DFT results

Compound  Space group  System  Method  Surface EA [eV]
Lu2Cu2O5  Pna21  (100) surface, ending in half a plane of O over Cu, Lu, half a plane of O, O, 2 O, Lu, Cu, Cu, Lu, 2 O, O, 2 O, Lu, Cu, Cu, Lu, 2 O, O, 2 O, Lu, Cu, Cu, Lu, 2 O and O, from the bulk band edges  r2SCAN  4.3
LaB2O4Cl  P-1  (011) surface, ending in O over BO, from the bulk band edges  HSE06  1.4
KCdCl3  Pnma  (001) surface, ending in Cl over K, from the bulk band edges  HSE06  2.6
barium copper sulfide fluoride  P4/nmm  (100) facet, 16.1 Å thick film  r2SCAN  1.4